Computed values

| Compound | Space group | Functional | Spectral width of the hyperbolic regime [eV] | Mean interband ε″ (800–2500 nm) |
|---|---|---|---|---|
| La5As4Te | C2/m | r2SCAN+rVV10 | 0.00 | 0.45 |
| Ca2Cu2In | No. 15 | r2SCAN | 0.00 | 40 |
| Ta6W2Mo | No. 12 | r2SCAN | 0.00 | 32 |
| ZnZr6N4 | No. 63 | r2SCAN | 0.00 | 37 |